Task: estimate the r2SCAN+rVV10 result for C$_{3}$H$_{8}$N$_{4}$O$_{2}$S (P2$_{1}$/c, #14).
Answer: convex hull distance ΔE$_{hull}$ 76 meV per atom, E$_{coh}$ 4.31 eV/atom and theoretical density 1.55 g/cm^3

Q: What does r²SCAN give for ZrTiV4 (I-4m2)?
A: The magnetic moment per atom is 0.00 μ_B/atom.